Calculations on electron transport in magnesium pyroborate (P-1) with r2SCAN + SOC yield a Seebeck coefficient at 600 K and a carrier concentration of 1e+18 cm⁻³ of -491 uV/K, a Seebeck coefficient at 600 K and a carrier concentration of 1e+19 cm⁻³ of -296 uV/K and a Seebeck coefficient at 600 K and a carrier concentration of 1e+20 cm⁻³ of -123 uV/K.